Rb2NaCe3S6 in C2/m / SOGGA11 / unit-cell volume (Z = 2) 710.0 Å³
Ba$_2$AgP in R3m, no. 160 / r²SCAN / unit-cell volume (hexagonal axes, Z = 3) 462.9 Å³
GeSi$_2$ in I$\bar{4}$m2, no. 119 / GFN1-xTB (tight binding) / unit-cell volume (Z = 4) 272.9 Å³ / volume per atom 22.74 Å³
Eu$_3$S$_4$ (europium(II,III) sulfide) in I$\bar{4}$3d, no. 220 / vdW-DF-cx / unit-cell volume (Z = 4) 601.2 Å³
Ti$_4$ZnPd in Cmmm, no. 65 / OFR2 / unit-cell volume 189.5 Å³ / number of formula units Z 2
TlMnPuS$_3$ in P2$_1$/m, no. 11 / r2SCAN+rVV10 / unit-cell volume (Z = 2) 316.4 Å³
TiNbPtAl$_5$ in Pmm2, no. 25 / PBEsol / unit-cell volume (8 atoms) 123.9 Å³
Mg3Cd3La8Ge2 in I4/mmm / PBEsol / unit-cell volume (32 atoms) 902.4 Å³ / volume per atom 28.20 Å³